monoclinic Co6La [No. 12]
functional: GGA-PBE
total spin moment: 8.36 μB/formula unit

U3Si2C2 [I4/mmm]
functional: HSE
total magnetic moment per formula unit: 5.19 μB

BaIr3Zn2 [P6/mmm]
functional: GGA-PBE
magnetic moment: 0.00 μB per formula unit

orthorhombic BiAl5P4 [No. 29]
functional: r2SCAN+rVV10
magnetic moment per formula unit: 0.00 μB

monoclinic TaLu2RbO6 [No. 11]
functional: r2SCAN+rVV10
total magnetic moment: 0.00 μB/formula unit

rhombohedral Cu6Ge [No. 148]
functional: r²SCAN
magnetic moment: 0.00 μB/formula unit

tetragonal Co2MgSc2 [No. 83]
functional: r²SCAN
magnetic moment: 1.08 μB per formula unit

rhombohedral NbKTe2 [No. 160]
functional: r2SCAN+rVV10
magnetic moment per formula unit: 0.00 μB

trigonal Pd2LaEuAs2 [No. 164]
functional: DFT-LDA
remark: other calculations of this phase find no net moment
magnetic moment: 6.63 μB per formula unit

FeS2O6 [P-1]
functional: r2SCAN+U
magnetic moment: 0.00 μB per formula unit

cubic SnRuY2 [No. 225]
functional: r²SCAN
total spin moment per formula unit: 0.00 μB

MgFe3B2 [P6422]
functional: r²SCAN
total spin moment: 5.97 μB/formula unit

tetragonal Ta2La3P2N4 [No. 139]
functional: r²SCAN
magnetic moment: 0.00 μB per formula unit

Mn5Si3-type Zr5Si3 [No. 193]
functional: DFT-LDA
magnetic moment: 0.00 μB per formula unit

monoclinic Ag5SbS4 [No. 9]
functional: HSEsol
total magnetic moment: 0.00 μB/formula unit

rhombohedral PdCoFe2 [No. 160]
functional: RPBE
remark: another spin order may be lower
net moment: 7.6 μB/formula unit

rhombohedral ZrHf2N2 [No. 166]
functional: r²SCAN
magnetic moment: 0.00 μB/formula unit

triclinic VNb4Rb5O15 [No. 1]
functional: r²SCAN
magnetic moment per formula unit: 0.00 μB

Co2HfWO8 [Amm2]
functional: HSE
remark: not the ground state
magnetic moment: 8.00 μB per formula unit

orthorhombic NbAuMnS4 [No. 74]
functional: r2SCAN+rVV10
total magnetic moment: 0.00 μB/formula unit

orthorhombic ZnCdSb2 [No. 19]
functional: r2SCAN+rVV10
total spin moment: 0.00 μB/formula unit

tetragonal TaTiAlO6 [No. 102]
functional: r²SCAN
magnetic moment: 0.00 μB per formula unit

trigonal Pd2Sb2S5 [No. 164]
functional: r²SCAN
total magnetic moment: 0.00 μB per formula unit

cubic TlF3 (thallium(III) fluoride) [No. 225]
functional: HSE
magnetic moment per formula unit: 0.00 μB